First-principles data

With PBEsol, we obtain for Fe$_{2}$ZrSi$_{2}$ in I4/mmm a unit cell volume of 134.0 Å³, a number of formula units Z of 2 and a volume per atom of 13.40 Å³.